{"formula": "rhombohedral Cu₂SCl", "sg": "No. 160", "xc": "r2SCAN", "volume [Å³ per atom]": 18.5}